## Pa2 Se6 Zr1 (space group #12)
r2SCAN+rVV10 results
nearest neighbours (Zr–Se): 2.69 Å
nearest neighbours (Pa–Se): 2.83 Å